{"compound": "cubic Ag2 F7 Mg2", "space_group": "Fd-3m, no. 227", "method": "r²SCAN", "E_above_hull [meV atom⁻¹]": 15, "atomization energy per atom [eV atom⁻¹]": 4.05, "density of states at the Fermi level [per eV per atom]": 0.22, "bare Sommerfeld coefficient [mJ/(mol K²)]": 5.7, "mass density [g/cc]": 4.88}